Calculated properties

Sr3TiV2O9 in No. 5 was studied in r2SCAN+U, where its ΔHf equals -3.1 eV per atom.
RbCu4S3 in No. 123 (on the lattice of KCu4S3) was studied in DFT-PBEsol, where its mean nearest-neighbor separation equals 2.417 Å and its ⟨dNN⟩ (Rb site, 20-fold coordination) equals 3.562 Å.
Within RPA+ on r2SCAN's orbitals, W_i diffusion in AlN (wurtzite, 2+ charge state, unpaired electrons: 2) (remark: this method missed its lab check) is found to have a migration barrier in the (0 0 1) plane of 2.10 eV.
Ag5Sn in No. 5 was studied in DFT-r2SCAN, where its Ag 4d PDOS per atom integrated over occupied states equals 9.9, its band center ε_4d − EF of occupied Ag states equals -5.01 eV, its Sn 5s PDOS per atom integrated over occupied states equals 1.6, its band center ε_5s − EF of occupied Sn states equals -7.68 eV, its Sn 5p PDOS per atom integrated over occupied states equals 3.2 and its band center ε_5p − EF of occupied Sn states equals -3.53 eV.
Within r2SCAN+rVV10, LiMgGaO3 in Cmc21 is found to have a conduction-band density of states effective mass of 0.38 m_0, a m*_DOS,h of 4.44 m_0, a closest approach in energy of the next band to the lowest conduction band in the vicinity of the CBM of 2.04 eV, a lightest principal electron mass of 0.34 m_0, a largest principal value of the conduction-band effective mass tensor of 0.42 m_0 and an abs(Ec↑ − Ec↓) of 0.00 eV.
Within DFT-r2SCAN, RbLiHg2F8 in No. 2 is found to have an effective mass of holes in a direction inclined at 5° to [110] of 5.5 m_0 and an effective mass of holes in a direction inclined at 23° to [1−10] of 32 m_0.
Within DFT-r2SCAN, Li3GaP2 in Ibam is found to have a ΔHf of -0.7 eV per atom.
Within DFT-r2SCAN, MnFe3N4 in No. 121 is found to have a nearest-neighbour Fe–N distance of 1.89 Å and a nearest-neighbour Mn–N distance of 1.92 Å.